At the DFT-PBEsol level, Ga7P2Bi3Sb2 (space group R3m) shows a conventional cell volume (hexagonal axes, 42 atoms) of 1146 Å³. At the DFT-PBEsol level, SrMg2PAs (space group Cm) shows a volume of the conventional unit cell (Z = 2) of 236.2 Å³ and a volume per atom of 23.62 Å³. According to SevenNet-l3i5 (machine-learned potential), full-Heusler NbFe2Al has a volume of the conventional unit cell (16 atoms) of 208.1 Å³ and a volume per atom of 13.01 Å³. According to DFT-r2SCAN, Y5In3O12 (space group P1) has a unit cell volume of 266.5 Å³, a number of atoms in the cell of 20 and a volume per atom of 13.33 Å³.